DFT results

crystal  symmetry  functional  result
Te2O3F2  P-1, #2  r2SCAN+D4  unit cell volume 202.0 Å³; number of formula units Z 2
InAl4P3As2  R3m, #160  GGA-PBEsol  unit cell volume (hexagonal axes) 670.1 Å³; number of atoms in the cell 30
Ca4SrO5  I4/m  PET-MAD-S 1.6 (machine-learned potential)  unit cell volume 290.5 Å³; number of formula units Z 2; volume per atom 14.53 Å³
NbV2Mo3Si2 (niobium vanadium molybdenum silicide)  C2, #5  HSE  unit cell volume (16 atoms) 225.4 Å³
PbCdIn2Te4 (lead cadmium indium telluride)  I222, #23  r2SCAN+rVV10  unit cell volume 490.9 Å³; number of formula units Z 2
Y4As2PSe  P2/m, #10  r²SCAN  unit cell volume (8 atoms) 192.2 Å³; volume per atom 24.02 Å³
In4BP2Sb3  R3m, #160  PET-OMAD-S (machine-learned potential)  unit cell volume (hexagonal axes, 30 atoms) 814.9 Å³
Li4Ga4Al2SnGe  Cm  GGA-PBEsol  unit cell volume 441.6 Å³; number of formula units Z 2